Simulation summary

With HSE06, we obtain for Al2Ge3O9 [P-1, No. 2] (carriers: electrons) a minimum vertical separation between the two lowest conduction bands near the CBM (HSE06, up to 5 eV) of 2.58 eV.
Calculations on zinc cyanamide [I-42d, No. 122] with HSE06 yield a minimum vertical separation between the two lowest conduction bands near the CBM (HSE06, up to 5 eV) of 0.82 eV.